First-principles data

formula, space group, functional, remark, result
As2PSb3Sc6, C2/m, HSE06, -, unit cell volume 537.2 Å³; number of formula units Z 2; volume per atom 22.39 Å³
rock salt chromium nitride, Fm-3m, PET-OMat-S (machine-learned potential), not the ground state, unit cell volume 70.33 Å³; number of formula units Z 4; volume per atom 8.791 Å³
beta-quartz germanium dioxide, P6_222, PBE+D3, -, cell volume (Z = 3) 150.0 Å³
FeW2, I4/mcm, r2SCAN, -, volume of the conventional unit cell (12 atoms) 168.7 Å³
As4Ga5N, R3m, GFN1-xTB (tight binding), -, cell volume V (hexagonal axes) 651.2 Å³; number of formula units Z 3; volume per atom 21.71 Å³
HfN4Ti3, Cmmm, PBE, -, conventional cell volume 164.1 Å³; number of atoms in the cell 16
O6Os2Sr, R32, r2SCAN, -, volume of the unit cell (hexagonal axes) 340.7 Å³; number of atoms in the cell 27
Cd4HgSe6Zn, P3m1, Stillinger-Weber (force field), -, unit cell volume (Z = 1) 322.0 Å³; volume per atom 26.84 Å³